DFT (r2SCAN) run on rhombohedral CaRhF₆ in No. 148 finished: S_vib(50 K) = 24.8 J/(mol K), S_vib(100 K) = 67.2 J/(mol K), S_vib(200 K) = 147.2 J/(mol K), S_vib(298 K) = 209.6 J/(mol K), S_vib(600 K) = 336.0 J/(mol K), S_vib(1000 K) = 434.4 J/(mol K)
r2SCAN+rVV10 run on orthorhombic InOCl in No. 59 finished: S_vib(50 K) = 9.0 J/(mol K), S_vib(100 K) = 26.1 J/(mol K), S_vib(200 K) = 57.6 J/(mol K), S_vib(298 K) = 81.3 J/(mol K), S_vib(600 K) = 129.3 J/(mol K), S_vib(1000 K) = 166.5 J/(mol K)
DFT (r2SCAN) run on rhombohedral Ba₇Al(BO₃)₆ in No. 148 finished: S_vib(50 K) = 83 J/(mol K), S_vib(100 K) = 234 J/(mol K), S_vib(200 K) = 499 J/(mol K), S_vib(298 K) = 704 J/(mol K), S_vib(600 K) = 1146 J/(mol K), S_vib(1000 K) = 1520 J/(mol K)
DFT (r2SCAN) run on monoclinic Ag₂In₂GeS₆ in No. 9 finished: S_vib(50 K) = 72 J/(mol K), S_vib(100 K) = 161 J/(mol K), S_vib(200 K) = 298 J/(mol K), S_vib(298 K) = 394 J/(mol K), S_vib(600 K) = 576 J/(mol K), S_vib(1000 K) = 715 J/(mol K)